Formula; Symmetry; Functional; Formation energy relative to the convex hull [meV/atom]; Cohesive energy [eV atom⁻¹]; Density of states at the Fermi level [per eV per atom]; Unrenormalised electronic heat capacity coefficient [mJ/(mol K²)]; D_calc [g/cm^3]
Sr4Cu3In; Pmm2; DFT (r2SCAN); 82; 2.78; 0.71; 13.44; 4.48
ZrNi6Zn6; Immm, #71; DFT (r2SCAN); 52; 3.52; 0.48; 14.8; 8.38